Simulation summary

Within DFT (r2SCAN), Nb2Pd (Fmmm) is found to have an energy above the convex hull of 0.0 meV atom⁻¹, an E_coh of 5.90 eV/atom, a density of states at the Fermi energy of 0.66 per eV per atom, a bare Sommerfeld coefficient of 4.68 mJ/(mol K²) and a mass per unit volume of 9.64 g/cc. Within DFT (r2SCAN), CaAu5Ga2 (Immm) is found to have an energy above the convex hull of 54 meV atom⁻¹, an E_coh of 3.50 eV/atom, a density of states at the Fermi energy of 0.34 per eV per atom, a bare Sommerfeld coefficient of 6.48 mJ/(mol K²), a mass per unit volume of 12.25 g/cc and a ΔE_f with SOC of -0.398 eV/atom. Within DFT (r2SCAN), BaIr2Sn4 (Pnma) is found to have an energy above the convex hull of 44 meV atom⁻¹, an E_coh of 4.64 eV/atom, a density of states at the Fermi energy of 0.31 per eV per atom, a bare Sommerfeld coefficient of 5.11 mJ/(mol K²), a mass per unit volume of 10.42 g/cc and a ΔE_f with SOC of -0.441 eV/atom. Ni2Zn (C2/m) was studied in DFT (r2SCAN), where its energy above the convex hull equals 24 meV atom⁻¹, its E_coh equals 3.74 eV/atom, its density of states at the Fermi energy equals 0.59 per eV per atom, its bare Sommerfeld coefficient equals 4.20 mJ/(mol K²) and its mass per unit volume equals 9.04 g/cc. TiTa3Nb2 (Cmmm) was studied in DFT (r2SCAN), where its energy above the convex hull equals 41 meV atom⁻¹, its E_coh equals 6.87 eV/atom, its density of states at the Fermi energy equals 1.33 per eV per atom, its bare Sommerfeld coefficient equals 18.78 mJ/(mol K²), its mass per unit volume equals 12 g/cc and its ΔE_f with SOC equals 0.032 eV/atom. LaZnIn2 (Cmcm) was studied in DFT (r2SCAN), where its energy above the convex hull equals 28 meV atom⁻¹, its E_coh equals 3.10 eV/atom, its density of states at the Fermi energy equals 0.33 per eV per atom, its bare Sommerfeld coefficient equals 3.08 mJ/(mol K²) and its mass per unit volume equals 7.22 g/cc. Within DFT (r2SCAN), Fe2WAl (P4/mmm) is found to have an energy above the convex hull of 136 meV atom⁻¹, an E_coh of 5.26 eV/atom, a density of states at the Fermi energy of 0.36 per eV per atom, a bare Sommerfeld coefficient of 3.40 mJ/(mol K²), a mass per unit volume of 10.08 g/cc and a ΔE_f with SOC of -0.025 eV/atom. Sc4Mg5Ag2 (P2/m) was studied in DFT (r2SCAN), where its energy above the convex hull equals 65 meV atom⁻¹, its E_coh equals 2.82 eV/atom, its density of states at the Fermi energy equals 0.81 per eV per atom, its bare Sommerfeld coefficient equals 21.1 mJ/(mol K²) and its mass per unit volume equals 3.48 g/cc.